{"compound": "Fm-3m Ca(111) on Fd-3m YIr2(111)", "method": "r2SCAN+rVV10", "work of separation [J/m²]": 2.47, "minimum interfacial distance [Å]": 2.67, "contact potential difference [eV]": -0.495}
{"compound": "P-4m2 InGaSb2(100) [zincblende (110)] on P21/c La2SiO5(010)", "method": "r2SCAN+rVV10", "work of separation [J/m²]": 0.76, "minimum interfacial distance [Å]": 2.18, "interface dipole barrier [eV]": 1.39}
{"compound": "Pt(111)/VN(110) stack", "method": "r2SCAN+rVV10", "work of separation [J/m²]": 3.51, "work of adhesion (capped at twice the metal surface energy) [J/m²]": 3.51, "Young's contact angle [deg]": 47.8, "interfacial separation [Å]": 2.05}
{"compound": "Tl(0001)/TaN-terminated tungsten carbide-structured TaN(10−11) stack", "method": "r2SCAN+rVV10", "work of separation [J/m²]": 1.42, "work of adhesion (capped at twice the metal surface energy) [J/m²]": 0.94, "Young's contact angle [deg]": 0, "interfacial separation [Å]": 2.56}